polar orthorhombic hafnium dioxide [Pca21], nearest-neighbor Al_Hf–Mg_Hf pair / PBE0 (remark: the host may rearrange around Al_Hf–Mg_Hf(0); the host may rearrange around Al_Hf–Mg_Hf(-1)) / acceptor ionization energy (0/-): 1.47 eV
interface between LaCu2 and ZnO(000-1) / r2SCAN / interfacial energy: -3.67 J/m²
SrTiO3(100)/AgScSe2(10-14) stack / r2SCAN+rVV10 / work per unit area to separate the interface into two free surfaces: 0.96 J/m² / d_min (film–substrate): 2.18 angstrom / dipole potential step across the interface: -0.99 eV
(110)-oriented In3Mg surface [Pm-3m], terminated by 2 In over MgIn / r2SCAN / work function φ: 3.99 eV
Y5P4Sb [R-3m], -4.5% biaxial strain in the (10-10) plane / r2SCAN / ε_⊥ (normal to the (10-10) plane): 3.361 %
Cu2Au3Ge [P4/mmm] / r2SCAN / CIE 1976 lightness: 87 / a* (CIELAB colour): 0.00 / b* (CIELAB color): 7 / chroma C*: 7
(110)-oriented C-type erbium disilicate surface, terminated by 2 O over Er / r2SCAN / surface formation energy: 1.21 J/m²
SnIrRhZr [F-43m] / r2SCAN / imaginary part of the interband dielectric function at 3 eV: 21 / imaginary part of the interband dielectric function at 5 eV: 14
C15H16IN3O5 [P-1] / r2SCAN+rVV10 / electric field gradient (EFG) V_zz at iodine nuclei: 103 ×10²¹ V/m² / EFG asymmetry parameter η at the I site: 0.03 / abs(C_Q) for I: 1713 MHz / highest NQR transition frequency for I: 514 MHz
InNi2 [Fd-3m] / PBEsol+DMFT / maximum long-time d-shell magnetic moment in the paramagnetic phase: 0.187 μ_B / largest instantaneous d-shell magnetic moment: 1.013 μ_B / mass enhancement factor: 1.714
Tc2O3F2 [P-1] / r2SCAN shifted to the HSE06 gap / refractive index at 589 nm at 40° to the c axis: 2.55 / n (λ = 589 nm, E at 47° to a): 2.76 / refractive index at 589 nm in a direction 42° from the b axis: 3.78
ZrN(100)/KI(100) stack / r2SCAN+rVV10 (remark: this method failed a lab check: work of separation) / work per unit area to separate the interface into two free surfaces: 0.38 J/m²
beta-Sr2GeN2, n-type conduction / r2SCAN + spin-orbit coupling (remark: The undoped crystal's own electrons and holes change the coefficient by 10 μV/K or more up to 10²⁰ per cm³ at 300 K, up to 10²⁰ at 600 K and up to 10²⁰ at 900 K, and the second set's often at heavier doping and lower temperature too. Those values hang on the overlap, and on giving electrons and holes the same relaxation time. r2SCAN can close a real gap. HSE06 gives these bands a gap of 0.01 eV) / (PF/τ)_max (300 K): 9.9 ×10¹⁰ W/(m K² s) / (PF/τ)_max (600 K): 13 ×10¹⁰ W/(m K² s) / (PF/τ)_max (900 K): 19 ×10¹⁰ W/(m K² s)
Mg3Hf deposited on amorphous HfO2 / r2SCAN (remark: a learned potential made the glass) / work function Φ of the detached electrode: 3.45 eV
Pt2La8Se2TeS3 [C2/m], -0.75% biaxial strain in the (100) plane / HISS / near-Fermi-level density of states (DOS, window half-width ≈ 0.4 eV): 0.475 states/eV per atom / strain-induced change in total energy: 1.725 meV per atom / direction-averaged in-plane stress σ_ip (positive for tension): -1.387 GPa
Br2ICl [C2/m] / LDA / ΔE_f: -0.47 eV/atom